First-principles data

LaZn3Ge2 (No. 12) by r2SCAN → plasma energy ħω_p 3.90 eV, square root of the mean-square Fermi velocity 5.68 ×10⁵ m/s, product of resistivity and mean free path 19.6 ×10⁻¹⁶ Ω m², lowest Drude plasma frequency 3.48 eV, largest intraband plasma frequency 4.32 eV, figure of merit ρλ along the optimal transport axis 16.5 ×10⁻¹⁶ Ω m²
UMnIrSn (No. 216) by r2SCAN → volume 19.3 Å³ per atom